## Cd₄HgSeTe₄ [R3m]
Stillinger-Weber (force field) results
unit cell volume (hexagonal axes, 30 atoms): 977.9 Å³

## RbNaBi₂O₄ [C2]
DFT (PBE) results
unit cell volume (16 atoms): 345.8 Å³

## CoPd3Si4 [Pm]
PET-OMat-S (machine-learned potential) results
unit cell volume (8 atoms): 113.4 Å³

## ScGa₂BN₄ [P3m1]
r2SCAN meta-GGA results
unit cell volume (Z = 1): 86.62 Å³
volume per atom: 10.83 Å³

## B2 W₀.₅Mo₀.₅
optB88-vdW results
unit cell volume: 31.84 Å³
number of atoms in the cell: 2

## KYMnWO₆ [P2₁]
r²SCAN+U results
unit cell volume: 251.4 Å³
number of atoms in the cell: 20
volume per atom: 12.57 Å³

## Mg₂Tl₃As₃ [P4mm]
MACE-MPA-0 (machine-learned potential) results
remark: doubtful: it relaxed to a cell whose proportions differ from the given one's by over 8%
unit cell volume (Z = 1): 201.4 Å³

## In₂F₃ [C2/m]
HSE06 hybrid DFT results
unit cell volume: 374.5 Å³
number of atoms in the cell: 20

## MgHgSe₂ [R3m]
DFT (PBEsol) results
unit cell volume (hexagonal axes): 330.4 Å³
number of formula units Z: 3

## MgRu₂P [Fm-3m]
r2SCAN meta-GGA results
unit cell volume (Z = 4): 204.6 Å³
volume per atom: 12.79 Å³

## AlB₃P₄ [R3m]
GFN1-xTB (tight binding) results
unit cell volume (hexagonal axes): 341.2 Å³
number of formula units Z: 3
volume per atom: 14.22 Å³

## CS₂ [Pbcn]
rev-vdW-DF2 results
unit cell volume (12 atoms): 308.5 Å³
volume per atom: 25.71 Å³